First-principles data

r2SCAN predicts that CaLu<sub>2</sub>O<sub>4</sub> (space group No. 62) (at 300 K) has a phonon thermal conductivity of 3.0 W/mK, a κ<sub>lat</sub> without phonon-isotope scattering of 3.1 W/mK, a lattice thermal conductivity κ<sub>L</sub> for 100 nm grains of 2.4 W/mK, a lattice contribution to the thermal diffusivity of 1.2 mm²/s, a C<sub>V</sub> of 2.61 MJ/(m³ K) and an anharmonic phonon linewidth as a percentage of phonon frequency (weighted by heat capacity) of 3.8.
r2SCAN+rVV10 gives Ga<sub>2</sub>Te<sub>2</sub>S (space group No. 9) (at 300 K) a phonon thermal conductivity of 2.1 W/mK, a κ<sub>lat</sub> without phonon-isotope scattering of 2.2 W/mK, a lattice thermal conductivity κ<sub>L</sub> for 100 nm grains of 1.3 W/mK, a lattice contribution to the thermal diffusivity of 1.6 mm²/s, a C<sub>V</sub> of 1.36 MJ/(m³ K) and an anharmonic phonon linewidth as a percentage of phonon frequency (weighted by heat capacity) of 1.7.